Calculated properties

* InHgAsSe [R3m, no. 160]: r²SCAN+rVV10 formation energy relative to the convex hull 24 meV atom⁻¹, cohesive energy per atom 2.61 eV per atom, D(EF) 0.002 per eV per atom, bare linear specific-heat coefficient γb 0.020 mJ/(mol K²), density ρ 6.83 g/cc, SOC-corrected formation energy -0.327 eV per atom